r2SCAN+rVV10 gives Cs2BeGeTe4 [Cc] a magnetic moment of 0.00 μB per formula unit. r2SCAN+rVV10 predicts that NdBi3 [I4/mmm] (remark: 4f moments left out) has a magnetic moment of 0.00 μB per formula unit. DFT-r2SCAN gives Ag2GaAlO4 [P-3m1] a magnetic moment of 0.00 μB per formula unit. r2SCAN+rVV10 gives KLiI2 [I-42d] a magnetic moment of 0.00 μB per formula unit. DFT-r2SCAN gives Co2ZrSnH6 [Amm2] (remark: another spin order may be lower) a magnetic moment of 2.87 μB per formula unit. r2SCAN+U predicts that AcMo(BO3)2 [R-3] has a magnetic moment of 3.0 μB per formula unit. r2SCAN+rVV10 gives Rb2LiYCl6 [I4/m] a magnetic moment of 0.00 μB per formula unit. PBE+D3(BJ) gives NbVS4 [P-6m2] (remark: another spin order may be lower) a magnetic moment of 0.95 μB per formula unit. DFT-r2SCAN predicts that CaCuMgVSe4 [P4/nmm] has a magnetic moment of 0.00 μB per formula unit. DFT-PBE gives Ta4Co8Al3Ag [I4/mmm] (remark: another spin order may be lower) a magnetic moment of 5.06 μB per formula unit. DFT-PBE gives LiSr2Be2N3 [C2/c] a magnetic moment of 0.00 μB per formula unit. r2SCAN+rVV10 gives YAgSe [Pnma] a magnetic moment of 0.00 μB per formula unit.